compound  method  remark  ρ [g/cm^3]  Young modulus [GPa]  average number of nearest neighbors per cation  average bond length d_avg [angstrom]  ΔE_form [eV/atom]
a-Zr–Nb–O (31 at.% Zr, 2 at.% Nb and 67 at.% O)  r²SCAN+rVV10  a learned potential made the glass  5.467  138.665  6.535  2.124  -3.604